DFT results

compound & symmetry & theory & result \\
\hline
V5Mo4 & P-3m1 & r2SCAN+SOC & unit cell volume 127.7 Å³; number of atoms in the cell 9 \\
orthorhombic Hf$_{3}$B & Pmc2$_{1}$ & r²SCAN & unit cell volume 283.2 Å³; number of formula units Z 4 \\
orthorhombic SrCuNiZn$_{2}$ & Cmcm & PBEsol & unit cell volume 351.6 Å³; number of formula units Z 4 \\
monoclinic NiPS & P2$_{1}$/c & r²SCAN & unit cell volume (Z = 4) 185.9 Å³ \\
orthorhombic RuNiCu$_{5}$Al & Pmm2 & r²SCAN & unit cell volume 95.56 Å³; number of atoms in the cell 8 \\
Ti2CuB2 & P4/mbm & r²SCAN & unit cell volume 107.1 Å³; number of atoms in the cell 10; volume per atom 10.71 Å³ \\
Fe3Co6NiPd5 & Cm & PBEsol & unit cell volume (30 atoms) 366.7 Å³ \\
BeFeCoSi & F-43m & PBEsol & unit cell volume (Z = 4) 150.3 Å³; volume per atom 9.393 Å³ \\
trigonal ZrSnS$_{3}$Se & P3m1 & PBE+D3(BJ) & unit cell volume (Z = 1) 136.3 Å³ \\
tetragonal BaCuF$_{4}$ & P4/mbm & PBEsol & unit cell volume 192.8 Å³; number of formula units Z 2 \\
tetragonal NbZr$_{2}$SiO$_{8}$ & P-4m2 & PBE & unit cell volume 131.1 Å³; number of formula units Z 1 \\
MgLu2Al & Fm-3m & PBEsol & unit cell volume (Z = 4) 358.1 Å³ \\
rhombohedral PrUN$_{2}$ & R-3m & r²SCAN & unit cell volume (hexagonal axes) 192.0 Å³; number of formula units Z 3 \\
enargite-type copper(I) tetrathiophosphate & - & r2SCAN+D4 & unit cell volume (Z = 2) 270.1 Å³ \\
LaPtAu & Imm2 & r2SCAN+rVV10 & unit cell volume (12 atoms) 273.8 Å³ \\
MgIn2Se4 & I-42m & HISS & unit cell volume 397.3 Å³; number of atoms in the cell 14; volume per atom 28.38 Å³ \\
tetragonal Ag$_{2}$UO$_{4}$ & I4/mmm & HSE06 & unit cell volume 217.8 Å³; number of atoms in the cell 14; volume per atom 15.55 Å³ \\
LaRh3Ge2 & P6/mmm & r²SCAN & unit cell volume 104.9 Å³; number of formula units Z 1; volume per atom 17.49 Å³ \\
CsAgZrS3 & P21/m & r2SCAN+rVV10 & unit cell volume 307.7 Å³; number of atoms in the cell 12 \\
rhombohedral bismuth oxide fluoride & R-3m & r²SCAN & unit cell volume (hexagonal axes, Z = 6) 278.6 Å³ \\
orthorhombic BeSnPAs & I2$_{1}$2$_{1}$2$_{1}$ & r²SCAN & unit cell volume 336.4 Å³; number of atoms in the cell 16 \\
triclinic LiBeAlF$_{6}$ & P1 & r²SCAN & unit cell volume 111.6 Å³; number of atoms in the cell 9; volume per atom 12.40 Å³ \\
cubic ruthenium metal & Fm-3m & r²SCAN & unit cell volume 54.24 Å³; number of atoms in the cell 4; volume per atom 13.56 Å³ \\
orthorhombic GdY$_{2}$Ag$_{3}$In$_{3}$ & Amm2 & PET-OMat-S (machine-learned potential) & unit cell volume (Z = 2) 428.8 Å³ \\
TiIrGe & P-6m2 & HISS & unit cell volume (Z = 1) 43.81 Å³; volume per atom 14.60 Å³ \\
monoclinic AlSiSe & C2/m & rev-vdW-DF2 & unit cell volume (Z = 4) 282.9 Å³; volume per atom 23.58 Å³ \\
K4Pd2H6BrCl & Imm2 & r²SCAN & unit cell volume (28 atoms) 532.0 Å³ \\
tetragonal Mg$_{2}$CdZnSe$_{4}$ & P4mm & PBEsol & unit cell volume 163.1 Å³; number of atoms in the cell 8 \\
tetragonal copper(I) gallium oxide & I-42d & r²SCAN & unit cell volume (16 atoms) 189.1 Å³ \\
orthorhombic K$_{9}$MnGa$_{4}$O$_{10}$(OH)$_{4}$F$_{4}$ & C222 & r²SCAN & unit cell volume 1137 Å³; number of formula units Z 2; volume per atom 15.79 Å³ \\
monoclinic In$_{2}$B$_{3}$ & P2$_{1}$/m & r²SCAN & unit cell volume 1223 Å³; number of atoms in the cell 80 \\
trigonal CdBe$_{7}$S$_{5}$Se$_{3}$ & P3m1 & r²SCAN & unit cell volume 267.3 Å³; number of atoms in the cell 16; volume per atom 16.71 Å³ \\